Calculated properties

MoCu4(110) surface (I4/mmm, No. 139), 5.4 Å film by DFT (PBEsol) => work function Φ 4.6 eV
RbHgBrCl2 (Cmcm, No. 63) by r2SCAN meta-GGA => r2SCAN Eg w/o SOC 2.18 eV
SrSnS3 (R-3, No. 148) by r2SCAN meta-GGA => r2SCAN Eg w/o SOC 2.11 eV
YCo2Ge2 (I4/mmm), +3% biaxial strain in the (001) plane by AM05 => lowest optical-branch frequency at the BZ center (negative for an imaginary mode) 118.3 cm^-1
Pd6BiAs (C2/m, No. 12) by MACE-MPA-0 (machine-learned potential) (remark: doubtful: this method may have relaxed the cell to another structure than the given one) => mean atomic volume 17 Å3/atom
Rb6TcP4 (P63mc) by HSE06 hybrid DFT => maximum absolute local magnetic moment on Tc (atomic-sphere integration) 0.35 μB
Y2MnTe4 (Fd-3m), at 300 K by r2SCAN+rVV10 => phonon frequency below which 50% of the heat is carried 26 cm^-1, phonon frequency below which 90% of the heat is carried 68 cm^-1
TiPd4Au2 (C2/m, No. 12) by r2SCAN meta-GGA => single-crystal elastic constant C46 1.3 GPa
ZrCuIn (Cmcm, No. 63) by r2SCAN meta-GGA => imaginary dielectric function ε2 (interband only) at 0.5 eV 32, imaginary dielectric function ε2 (interband only) at 0.75 eV 25, imaginary dielectric function ε2 (interband only) at 1 eV 25, imaginary dielectric function ε2 (interband only) at 1.25 eV 24, imaginary dielectric function ε2 (interband only) at 1.5 eV 23, imaginary dielectric function ε2 (interband only) at 2 eV 20
MnPd5As (P4/mmm, No. 123), -2% biaxial strain in the (001) plane by PBEsol+DMFT (remark: not the ground state) => largest lasting magnetic moment of any d shell in the paramagnetic regime 4.169 μB, largest instantaneous d-shell magnetic moment 4.240 μB
Ta4RuRh5 (P-1, No. 2) by r2SCAN meta-GGA => average Bader volume per Ta atom 13.2 Å3, average Bader volume per Ru atom 16.8 Å3, average Bader volume per Rh atom 16.8 Å3
BaAgSn (Imm2, No. 44) by r2SCAN meta-GGA => bulk modulus K 41 GPa
HfAgGe2(101) surface (P4/nmm, No. 129), 3.6 Å film by r2SCAN meta-GGA => work function Φ 4.5 eV
Ca3NbN3 (Cmcm, No. 63) by r2SCAN meta-GGA => position of the strongest infrared absorption band 657 cm^-1, absolute infrared intensity of the most intense band 1510 km/mol, summed IR intensity ΣI_IR 6223 km/mol, highest LO frequency of the IR-active modes 767 cm^-1
SrNa2S2 (P-3m1, No. 164), on the lattice of SrAg2S2 by r2SCAN meta-GGA => ⟨dNN⟩ 2.722 Å, average nearest-neighbor distance at the 4-coordinate Na site 2.681 Å
HfAt4 (P-1, No. 2), neutral vacancy on the At sublattice (1-fold site), 30-atom cell, Hf-rich by rVV10 => defect formation enthalpy ΔHf 1.2 eV